Calculated properties

1. LaGa6 (space group P4/mmm): DFT-r2SCAN magnetic moment 0.00 μB per formula unit
2. KHf4CN4 (space group R-3m): DFT-r2SCAN total magnetization 0.00 μB per formula unit
3. lanthanum iridium germanide (LaIr3Ge2) (space group P6/mmm): DFT-r2SCAN net moment per formula unit 0.00 μB
4. TaCO4 (space group P4_2/mnm): r2SCAN+rVV10 total magnetization 0.00 μB per formula unit
5. BaAgSeF (space group P4/nmm): r2SCAN+rVV10 magnetic moment 0.00 μB/formula unit
6. cesium copper manganese fluoride (Cs8Cu6MnF30) (space group Fm-3m): r2SCAN+U (remark: the magnetic order is undecided) magnetic moment 3.00 μB per formula unit
7. iron gallium germanide (Fe6GaGe) (space group P4/mmm): DFT-r2SCAN magnetic moment 15.00 μB/formula unit
8. K3DyMgHfO6 (space group P6322): DFT-HSE06 (remark: 4f moments left out) total magnetic moment per formula unit 0.00 μ_B
9. CoPt (space group P-1): DFT-HSE06 (remark: another spin order may be lower) net magnetic moment 2.44 μB/formula unit
10. scandium carbide (Sc5C2) (space group P6_3/mmc): DFT-r2SCAN (remark: the magnetic order is undecided) total magnetic moment 0.64 μB/formula unit
11. PbSnCl4 (space group P2/m): r2SCAN+rVV10 total spin moment 0.00 μB per formula unit
12. calcium magnesium zinc nitride (CaMgZn4N4) (space group P-3m1): DFT-r2SCAN magnetic moment 0.00 μB per formula unit
13. Gd-Zn-Cu compound Gd2Zn2Cu (space group C2/m): HISS (remark: another spin order may be lower) magnetic moment 15.38 μB/formula unit
14. Ca3NF3 (space group Pm-3m): DFT-r2SCAN net magnetic moment 0.00 μB/formula unit
15. RbGeICl2 (space group Cm): r2SCAN+rVV10 magnetic moment 0.00 μB per formula unit
16. alpha-distrontium diphosphate: DFT-r2SCAN magnetic moment 0.00 μB per formula unit